CaF2-type CoSi2, Co 2p core level, reference: CoTe2, in space group 164
functional: r²SCAN
binding energy from the Fermi level: 778.50 eV
binding energy shift: 0.44 eV
initial state part of the shift: 0.29 eV
screening part of the shift: 0.15 eV

Zr3AlN (zirconium aluminum nitride) (Cmcm, no. 63), N 1s core level
functional: HSE
binding energy from the Fermi level: 396.60 eV

Ta3AlC2 MAX phase, C 1s core level, reference: graphite, in space group 194
functional: r²SCAN
binding energy from the Fermi level: 283.05 eV
binding energy shift: -1.35 eV
initial state part of the shift: -0.24 eV
screening part of the shift: -1.10 eV

intermetallic ZrCu2Zn20 (Fd-3m, no. 227), Zn 2p core level, reference: zinc, in space group 194
functional: r²SCAN
binding energy from the Fermi level: 1021.78 eV
binding energy shift: -0.02 eV
initial state part of the shift: -0.01 eV
screening part of the shift: -0.01 eV

CsCl-type RhAl, Rh 3d core level, reference: rhodium, in space group 225
functional: r²SCAN
binding energy from the Fermi level: 307.69 eV
binding energy shift: 0.49 eV
initial state part of the shift: 0.11 eV
screening part of the shift: 0.38 eV

intermetallic TiW (Fd-3m, no. 227), Ti 2p core level, reference: titanium, in space group 194
functional: r²SCAN
binding energy from the Fermi level: 453.17 eV
binding energy shift: -0.63 eV
initial state part of the shift: -0.63 eV
screening part of the shift: 0.00 eV

AgPSe (Pnma, no. 62), P 2p core level, reference: CoP, in space group 62
functional: r²SCAN
binding energy from the Fermi level: 129.85 eV
binding energy shift: 0.35 eV
initial state part of the shift: 0.31 eV
screening part of the shift: 0.04 eV

Zr2CS MAX phase, C 1s core level
functional: HSE
binding energy from the Fermi level: 282.25 eV